{"formula": "Rb2Se4SrZr", "sg": "P2/m, No. 10", "xc": "r2SCAN+rVV10", "b-axis electron effective mass [m0]": 0.29, "[101]-direction electron mass [m0]": 1.3, "me* at 4° from [10−1] [m0]": 5.6}
{"formula": "Br8HgLi3Tl3", "sg": "R-3m, No. 166", "xc": "r2SCAN+rVV10", "mn* parallel to the (001) plane [m0]": 0.50, "electron m* (∥ c) [m0]": 1.4}
{"formula": "O6PtRhSn", "sg": "P42nm, No. 102", "xc": "r2SCAN", "mn* parallel to the (001) plane [m0]": 6.6}
{"formula": "KLuMnS3", "sg": "Cmcm, No. 63", "xc": "r2SCAN", "electron m* (∥ c) [m0]": 2.1, "electron effective mass along the a axis [m0]": 2.5, "b-axis electron effective mass [m0]": 20}
{"formula": "RbHBrF", "sg": "Cm", "xc": "r2SCAN+rVV10", "electron effective mass m* along a direction tilted 20° from the reciprocal axis a* [m0]": 0.37, "b-axis electron effective mass [m0]": 0.41, "electron effective mass in a direction tilted 20 degrees from the c axis [m0]": 0.45}
{"formula": "CsFeIO6", "sg": "P312, No. 149", "xc": "r2SCAN", "mn* parallel to the (001) plane [m0]": 3.2}
{"formula": "BO3Sb", "sg": "P21/c, No. 14", "xc": "r2SCAN+rVV10", "b-axis electron effective mass [m0]": 0.79, "me* at 22° from [101] [m0]": 0.89, "me* at 7° from [10−1] [m0]": 1.5}
{"formula": "K2Zn2CrSe4", "sg": "C2/m", "xc": "r2SCAN+rVV10", "b-axis electron effective mass [m0]": 0.56}
{"formula": "Rb3Sr2Te6U", "sg": "C2/m, No. 12", "xc": "r2SCAN+rVV10", "b-axis electron effective mass [m0]": 2.3, "electron effective mass me* at 4° from a [m0]": 5.8, "electron effective mass me* at 4° from the (001) normal [m0]": 12}
{"formula": "AsBiSr3", "sg": "Pmmn, No. 59", "xc": "r2SCAN+rVV10", "electron effective mass along the a axis [m0]": 0.37, "electron m* (∥ c) [m0]": 0.62, "b-axis electron effective mass [m0]": 0.75}
{"formula": "CuF6MgRh", "sg": "P42nm, No. 102", "xc": "r2SCAN", "mn* parallel to the (001) plane [m0]": 2.7, "electron m* (∥ c) [m0]": 20}
{"formula": "HINa2O", "sg": "P21/m, No. 11", "xc": "r2SCAN", "electron effective mass in a direction tilted 2 degrees from the c axis [m0]": 0.33, "electron effective mass m* along a direction tilted 2° from the reciprocal axis a* [m0]": 0.34, "b-axis electron effective mass [m0]": 0.39}
{"formula": "P2Se", "sg": "P21/m", "xc": "r2SCAN+rVV10", "b-axis electron effective mass [m0]": 0.13, "me* at 19° from [10−1] [m0]": 0.42, "me* at 2° from [101] [m0]": 0.60}
{"formula": "CsNi2S3", "sg": "P-3m1, No. 164", "xc": "r2SCAN", "mn* parallel to the (001) plane [m0]": 0.53}
{"formula": "K2CoCr4O14·2H2O", "sg": "P-1, No. 2", "xc": "r2SCAN+U", "me* at 13° from [1−10] [m0]": 5.3, "me* at 5° from [110] [m0]": 7.1}
{"formula": "GaInSe3", "sg": "C2/m, No. 12", "xc": "r2SCAN+rVV10", "me* at 9° from [101] [m0]": 0.23, "effective electron mass m*e (⊥ to that direction) [m0]": 0.14}
{"formula": "K3FeS3", "sg": "P21/c", "xc": "r2SCAN+rVV10", "electron effective mass me* at 16° from a [m0]": 40}
{"formula": "Ba2Np2O7", "sg": "Imma, No. 74", "xc": "r2SCAN", "electron effective mass along the a axis [m0]": 1.6, "b-axis electron effective mass [m0]": 6.9, "electron m* (∥ c) [m0]": 10}
{"formula": "AgF6PbTl", "sg": "P42nm, No. 102", "xc": "r2SCAN", "mn* parallel to the (001) plane [m0]": 3.4, "electron m* (∥ c) [m0]": 9.1}
{"formula": "KH2PO4", "sg": "P-1", "xc": "r2SCAN", "me* at 7° from [01−1] [m0]": 0.51, "me* at 8° from [011] [m0]": 0.53, "electron effective mass me* at 3° from a [m0]": 0.54}
{"formula": "Cs2Np2PbSe6", "sg": "C2/m, No. 12", "xc": "r2SCAN+rVV10", "electron effective mass along the a axis [m0]": 16, "b-axis electron effective mass [m0]": 30}
{"formula": "CsO4RbRu", "sg": "P21/m, No. 11", "xc": "r2SCAN", "electron effective mass me* at 4° from a [m0]": 15}
{"formula": "Cl9Cs2Mn3Rb", "sg": "R-3m, No. 166", "xc": "r2SCAN+U+rVV10", "mn* parallel to the (001) plane [m0]": 4.5}
{"formula": "BiInS2", "sg": "P3m1", "xc": "r2SCAN+rVV10", "mn* parallel to the (001) plane [m0]": 0.43, "electron m* (∥ c) [m0]": 1.2}